DFT results

- interface between Sc(0001) and LiF(001): r²SCAN+rVV10 with HSE06 band edges electron barrier height 4.01 eV
- HfZr2N3 (P-3m1): PBEsol + spin-orbit coupling resistivity temperature coefficient α at room temperature 0.43 % per K, 77 K resistivity 1.2 μΩ cm, resistivity of a 8 nm nanowire along the most favorable of the three axes at room temperature 21 μΩ cm, current-weighted average electron MFP ⟨ℓ⟩ at room temperature 6.1 nm, τ_Drude (300 K) 5.8 fs, electronic thermal conductivity from the Wiedemann–Franz law at room temperature 60 W/mK
- Be₂MgTe₃ (Cc), tellurium vacancy, site 4a: 0.36 0.23 0.63: DFT-HSE06 (remark: further charges may be stable) transition level (2+/0) above E_v 1.40 eV, transition level (2+/0) below E_c 1.36 eV, transition level (0/2−) above E_v 2.43 eV, transition level (0/2−) below E_c 0.33 eV
- Y2Co2RhGe (C2/m): DFT-HSE06 average DOS within approximately ±0.4 eV of the Fermi level 0.477 states/eV per atom, Voigt–Reuss–Hill shear modulus 46.89 GPa, Young's modulus (Voigt–Reuss–Hill average) 126.0 GPa, highest zone-center phonon frequency of the computed cell 296.8 cm-1, alloy formation enthalpy from the R3̄m parent compounds Y₂Rh₃Ge and Y₂Co₃Ge -1.578 meV atom⁻¹, polycrystalline Poisson's ratio ν (Hill average) 0.344
- barium disilicide (P6/mmm): DFT-r2SCAN Si–Si nearest-neighbor distance 2.38 Å, shortest Ba–Si bond length 3.50 Å
- Ba₂CdO₆W (I4/m), pressure: 2 GPa: DFT-r2SCAN calculated smallest direct gap 3.779 eV
- Cr6O (P-31m): DFT-r2SCAN D_calc 7.235 g cm⁻³, ⟨d_NN⟩ 1.930 Å, cell parameter a 4.549 Å, c 4.201 Å, average Cr-site bond length (first coordination sphere) 1.930 Å
- Au₃Zr (I4/mmm): r²SCAN+SOC formation energy per atom -0.5 eV/atom